Crystal  Symmetry  Case  Functional  Remark  Result
CaCuP4O12  No. 15  -  r2SCAN  -  hydrostatic bulk modulus 29.7 GPa
Y2VAsO8  I-4m2  -  HSE06+BSE  -  binding energy of the lowest direct exciton 1.944 eV; energy of the lowest bright exciton 3.505 eV; refractive index at 589 nm with excitons 1.933
MgCrRu2  No. 123  -  r2SCAN  -  plasma frequency 4.42 eV; rms Fermi velocity 3.73 ×10⁵ m/s; resistivity times mean free path 10.6 ×10⁻¹⁶ Ω m²; lowest plasma frequency 2.02 eV; highest plasma frequency 5.22 eV; resistivity times mean free path along best axis 7.57 ×10⁻¹⁶ Ω m²
Ta2VW  No. 225  -  r2SCAN  -  mean Bader basin volume (Ta) 16.5 Å³; mean Bader basin volume (V) 11.9 Å³; mean Bader basin volume (W) 21.4 Å³
CuSi2P3  No. 9  vacant P site, 4a site at (0.12, 0.08, 0.37)  r2SCAN with HSE06 band edges  further charges may be stable  unpaired electrons (charge 0) 1; unpaired electrons (charge -1) 0.00
BaLaMgNbO6  No. 216  -  r2SCAN shifted to the HSE06 gap  -  onset of direct absorption at 10 per μm 5.12 eV; direct absorption at 589 nm 0.00 per μm; efficiency of an ideal solar cell 0.5 μm thick by direct absorption 0.0 %
NbCrP  No. 62  -  r2SCAN  -  electrons per atom (filled shells, Nb 4d) 4.4; band centre from the Fermi level (filled shells, Nb 4d) -3.00 eV; electrons per atom (filled shells, Cr 3d) 5.3; band centre from the Fermi level (filled shells, Cr 3d) -2.11 eV; electrons per atom (filled shells, P 3p) 3.6; band centre from the Fermi level (filled shells, P 3p) -5.22 eV
NiCo2S4  No. 227  -  r2SCAN  -  permittivity at 633 nm (ε1) 6.7; permittivity at 633 nm (ε2) 20